DFT results

Compound  Space group  Theory  Result
HgSc2HfS6  I41/amd  r2SCAN  cell volume (80 atoms) 1851 Å³
Y$_4$(P$_2$Se$_6$)$_3$  P321  HSE06  cell volume (Z = 1) 913.1 Å³
B2 TiCo  -  EAM (force field)  cell volume 28.36 Å³; number of atoms in the cell 2; volume per atom 14.18 Å³
CuMnGaS4  P4122  r2SCAN  cell volume (28 atoms) 484.7 Å³
Nb$_2$CuCS$_2$  P3m1  SevenNet-0 (machine-learned potential)  cell volume 89.23 Å³; number of formula units Z 1
wurtzite GaAs  P63mc  r2SCAN  cell volume 90.98 Å³; number of atoms in the cell 4; volume per atom 22.74 Å³
BaSO4  Pnma  r2SCAN+D3(BJ)  cell volume (Z = 4) 343.3 Å³
HfTi$_3$Ga$_2$N$_2$  P3m1  SevenNet-0 (machine-learned potential)  cell volume 111.1 Å³; number of atoms in the cell 8
LuZnGa$_3$  I4mm  PET-OMAD-S (machine-learned potential)  cell volume (10 atoms) 178.7 Å³
ReNF  Pnma  r2SCAN  cell volume 146.2 Å³; number of formula units Z 4; volume per atom 12.18 Å³
1T-tin diselenide  P$\bar{3}$m1  PBE+D3(BJ)  cell volume 76.77 Å³; number of atoms in the cell 3; volume per atom 25.59 Å³
MoV$_3$O$_8$  C2/m  PBEsol  cell volume (Z = 2) 239.4 Å³
CdHfZn$_4$  P6/mmm  r2SCAN  cell volume (6 atoms) 100.0 Å³; volume per atom 16.67 Å³
Ga$_6$NP$_4$As  P3m1  optPBE-vdW  cell volume (Z = 1) 239.9 Å³
Mg$_2$RuAg  P4/mmm  HSE06  cell volume (Z = 1) 64.33 Å³; volume per atom 16.08 Å³
Ni$_4$CuGa$_3$  Cmmm  r2SCAN  cell volume 186.4 Å³; number of atoms in the cell 16
AgZrZn$_2$  P4/mmm  r2SCAN  cell volume 67.56 Å³; number of formula units Z 1
BaSnCl$_2$F$_2$  P4mm  HSE06  cell volume 130.3 Å³; number of atoms in the cell 6
Ir5BeGa4  P4/mmm  r2SCAN  cell volume 132.4 Å³; number of atoms in the cell 10
CsSb$_2$Se$_4$  P$\bar{1}$  PBEsol  cell volume (14 atoms) 418.8 Å³
monoclinic zirconia  P2$_1$/c  vdW-DF3-opt2  cell volume (12 atoms) 141.1 Å³
CdBe$_2$STe$_2$  C222  r2SCAN  cell volume 257.3 Å³; number of formula units Z 2
Zr$_3$GaC  Cmcm  MACE-MPA-0 (machine-learned potential)  cell volume (Z = 4) 349.6 Å³; volume per atom 17.48 Å³
AlInN$_2$  P4/mmm  PBEsol  cell volume 42.90 Å³; number of formula units Z 1; volume per atom 10.72 Å³
PtGa$_3$  Cmcm  r2SCAN  cell volume (Z = 4) 266.6 Å³
tungsten mononitride  P6$_3$mc  PBEsol  cell volume (4 atoms) 46.27 Å³
Zr$_3$MoN$_6$  Cmc2$_1$  r2SCAN  cell volume (Z = 4) 497.2 Å³; volume per atom 12.43 Å³
rhodium  -  r2SCAN  cell volume 54.88 Å³; number of atoms in the cell 4; volume per atom 13.72 Å³
MgAl$_2$Se$_4$  I422  r2SCAN  cell volume (Z = 2) 331.5 Å³
lutetium monogermanide  Cmcm  LDA  cell volume 158.7 Å³; number of atoms in the cell 8
Ti$_2$Fe$_3$Al  P4/mmm  PET-OMat-S (machine-learned potential)  cell volume 75.15 Å³; number of atoms in the cell 6
Cu$_4$Zn$_4$AsP$_3$  P$\bar{4}$3m  MACE-MPA-0 (machine-learned potential)  cell volume 190.2 Å³; number of formula units Z 1